Computed values

[PET-OMat-S (machine-learned potential)] Hf2TiVO8 in C2/m: cell volume V (Z = 2) = 279.1 Å³, volume per atom = 11.63 Å³
[LDA] AgCu2SbS4 in I-42m: conventional cell volume (Z = 2) = 317.8 Å³, volume per atom = 19.86 Å³
[r2SCAN] Sr2HfTe4 in Pbam: unit cell volume = 494.3 Å³, number of atoms in the cell = 14
[PBE+D3(BJ)] NbW2MoSe8 in P3m1: volume of the conventional unit cell (12 atoms) = 241.5 Å³, volume per atom = 20.12 Å³
[PBEsol] CeFeSi2 in Cmcm: unit cell volume (Z = 4) = 263.6 Å³
[LDA] Al8C3Si2Ge in Cm: volume of the unit cell (Z = 2) = 426.5 Å³, volume per atom = 15.23 Å³
[SG4] ordered CdSn0.5Ge0.5P2 in P1: unit-cell volume (16 atoms) = 377.1 Å³, volume per atom = 23.57 Å³
[r2SCAN] CuAgZn6 in P-6m2: unit cell volume (Z = 1) = 111.9 Å³
[r2SCAN] rock-salt LiCl in Fm-3m: cell volume V (Z = 4) = 134.0 Å³
[r2SCAN] K2Pd3Ge in R-3m: volume of the conventional unit cell (hexagonal axes, 18 atoms) = 356.0 Å³
[LDA] MgGaTlSe2Te2 in C2: cell volume V = 400.4 Å³, number of atoms in the cell = 14, volume per atom = 28.60 Å³
[vdW-DF3-opt2] WSe3 in Im-3: volume of the unit cell (Z = 8) = 713.8 Å³
[r²SCAN+rVV10] CaSb2Se2S2 in R-3m: cell volume V (hexagonal axes) = 536.3 Å³, number of formula units Z = 3
[r2SCAN] Mo2Si in Fddd: unit cell volume = 692.6 Å³, number of formula units Z = 16
[PBEsol] Ag2TeO3 in P21/c: unit cell volume = 350.3 Å³, number of formula units Z = 4
[PBEsol] YCrO3 in Pnma (remark: not the ground state): volume of the unit cell (Z = 4) = 215.1 Å³